Calculated properties

vanadium(III) chloride (VCl3) [P-1] by r2SCAN+U+rVV10 -> bulk modulus 21 GPa